Computed values

- Pt₃Ni₅ in P4/mmm, (110) slab, slab thickness = 3.8 Å: MEAM (force field) surface energy per unit area 1.98 J m-2
- Sn₂GeF₆ in P1̄, p-type transport: HSE06 with spin–orbit coupling 900 K Seebeck coefficient when doped to 1e+18 carriers per cubic centimeter 735 uV/K, 900 K Seebeck coefficient when doped to 1e+19 carriers per cubic centimeter 536 uV/K, 900 K Seebeck coefficient when doped to 1e+20 carriers per cubic centimeter 338 uV/K, 900 K Seebeck coefficient when doped to 1e+21 carriers per cubic centimeter 140 uV/K
- Sc2CuAl3 in R-3m: DFT (r2SCAN) width of the hyperbolic region 0.00 eV, interband ε_2 averaged over 800–2500 nm 30
- dihafnium sulfide in P6₃/mmc, biaxial ε_∥ = -1.5%, (0001) plane: DFT (PBEsol) (remark: without LO-TO splitting) top zone-centre optical mode 327 cm^-1
- LaYMgAl in P4mm: PET-OMat-S (machine-learned potential) B_0 42 GPa
- Zn₃InGaO₆ in R3m, Al_Zn center, 3a position (0, 0, 0.12), optimal growth conditions for forming this defect: r2SCAN with HSE06 band edges (remark: further charges may be stable) formation energy with the Fermi level at midgap -1.06 eV
- tialite (aluminium titanate), Sn_Ti center, substitution level 1/6: hybrid DFT (HSE06) a 3.593 angstrom, cell length b 9.375 angstrom, c lattice constant 9.725 angstrom, doped-site bond distance d_avg, averaged over the 6 nearest neighbours 2.038 angstrom, change in cell volume per atom 1.355 %
- LiBiCuSbS₄ in Pmn2₁: r2SCAN+D4 ρ_calc 5.04 g/cm^3, decomposition energy ΔE_d (compound minus competing phases) 26 meV atom⁻¹
- Al–Hf–Si–O–N glass (29.7 at.% Al, 6.6 at.% Hf, 2.7 at.% Si, 56 at.% O and 4.9 at.% N): r2SCAN+rVV10 (remark: a learned potential made the glass; this method failed its lab check; its conductivities tend to be low) Allen–Feldman thermal conductivity κ_AF at T = 100 K 0.420 W/m·K, Allen–Feldman thermal conductivity κ_AF at T = 150 K 0.666 W/m·K, Allen–Feldman thermal conductivity κ_AF at T = 200 K 0.862 W/m·K, Allen–Feldman thermal conductivity κ_AF at T = 250 K 1.01 W/m·K, Allen–Feldman thermal conductivity κ_AF at T = 400 K 1.26 W/m·K, Allen–Feldman thermal conductivity κ_AF at T = 500 K 1.34 W/m·K
- Ba3CrN3 in P63/m: r2SCAN with spin–orbit coupling (remark: The undoped crystal's own electrons and holes change the coefficient by 10 μV/K or more up to 10²⁰ per cm³ at 300 K, up to 10²¹ at 600 K and up to 10²¹ at 900 K, and the second set's often at heavier doping and lower temperature too. Those values, of which some even have their sign reversed, hang on the overlap, and on giving electrons and holes the same relaxation time. r2SCAN can close a real gap. HSE06 gives these bands no gap) σ_a/τ (undoped, 300 K) 2.6 ×10¹⁸ per Ω m s, σ_a/τ (undoped, 600 K) 2.6 ×10¹⁸ per Ω m s, σ_a/τ (undoped, 900 K) 2.8 ×10¹⁸ per Ω m s, undoped electrical conductivity over relaxation time along the c axis at room temperature 82 ×10¹⁸ per Ω m s, undoped electrical conductivity over relaxation time along the c axis at 600 K 83 ×10¹⁸ per Ω m s, undoped electrical conductivity over relaxation time along the c axis at 900 K 84 ×10¹⁸ per Ω m s
- Ag4MgPd3O8 in C2/m: DFT (r2SCAN) silver 4d density of states at the Fermi energy per eV per silver atom 0.048, palladium 4d density of states at the Fermi energy per eV per palladium atom 0.61, oxygen 2p density of states at the Fermi energy per eV per oxygen atom 0.19
- low-temperature germanium(IV) sulfide in Fdd2, calculated at 300 K: r2SCAN+rVV10 a-axis lattice thermal conductivity 1.3 W/m·K, κ_L,b 1.1 W/m·K, κ_lat (c axis) 0.56 W/m·K
- Tl2U2ZrSe6 in C2/m: r2SCAN+rVV10 average Bader volume of Tl 31.7 Å^3, average Bader volume of U 22.0 Å^3, average Bader volume of Zr 14.2 Å^3, average Bader volume of Se 34.3 Å^3
- Mg₁₆AgZn₁₂ in Cm: DFT (r2SCAN) ρλ along the worst axis 20.4 ×10⁻¹⁶ Ω m²
- MnWN2 in P63/mmc: hybrid DFT (HSE06) (remark: doubtful: it includes the strain energy of another functional's geometry) formation energy per atom -0.30 eV atom⁻¹
- LiMn(SO₄)F in P1̄: r2SCAN+U net spin moment 0.00 Bohr magnetons per atom
- YbCuW₂O₈ in P2/c, calculated at 300 K: DFT (r2SCAN) median mean free path of heat-carrying phonons 5.8 nm, median heat-carrier speed 1.9 km s⁻¹, κ-weighted median phonon relaxation time 3.2 ps
- Na₂Mn₃O₇ in P1̄: r2SCAN+U electron density-of-states effective mass 3.9 m₀, 300 K effective density of conduction-band states N_C 1.9e+20 cm⁻³, separation between the lowest conduction band and the next one of the same spin 0.03 eV, energy offset to the CBM of the other spin channel 0.48 eV, hole effective mass 16 m₀, m_dh* 11 m₀
- Zn2CoTa2O8 in C2/c: hybrid DFT (HSE06) theoretical minimum direct energy gap 4.38 eV, theoretical E_g^SOC 4.18 eV
- silver bismuth disulfide in R3̄m: DFT (PBEsol) reciprocal of the direction-averaged inverse hole effective mass 0.257 m₀
- In₁₂Ga₃Sn in Pmmm: DFT (r2SCAN) density of states at the Fermi level 0.44 per eV per atom
- nickel orthovanadate in Cmce: r2SCAN+U effective DOS N_v (T = 300 K) 1.3e+20 cm⁻³, E(VB) − E(VB−1) in the spin channel of the valence-band maximum 0.01 eV, ΔE to VB top of opposite spin 0.12 eV
- CrPSe₃ in Pnma: r2SCAN+rVV10 J_s 0.32 T
- K₃AuSn₄ in Pmmn, P = 3 GPa: DFT (r2SCAN) theoretical lowest direct bandgap 0.457 eV
- Li2AcUF8 in I-4: r2SCAN+U E_hull 62 meV atom⁻¹, ρ_calc 6.16 g/cm^3
- LiTiO(PO4) in Pnma: DFT (r2SCAN) conduction-band effective mass 14.00 m₀
- RhZn₆ in Fm3̄m: DFT (r2SCAN) L* 74, CIELAB a* 11, CIE 1976 b* coordinate -3, CIELAB chroma C* 12
- Sn–Zn–Ga–O glass (15.1 at.% Sn, 14.3 at.% Zn, 10.4 at.% Ga and 60.2 at.% O): r2SCAN+rVV10 (remark: a learned potential made the glass; this method failed its lab check; its conductivities tend to be low) κ_AF(300 K) 0.826 W/m·K, D_th at room temperature 0.317 mm²/s
- BaSbAs₂ in C2/m, P = 1 GPa: DFT (PBEsol) volume per atom 27.9 A^3/atom
- zinc diarsenide in P2₁/c, Pb_Zn center (site 2 of 2), substitution level 1/8: DFT (r2SCAN) ΔE_sub 1.59 eV
- ZnCo2O4 in Fd-3m: r2SCAN+U formation energy per atom -1.44 eV atom⁻¹
- In2TeSe in Fmmm, -1.5% biaxial strain in the (010) plane: DFT (PBEsol) volume per atom 28.0 A^3/atom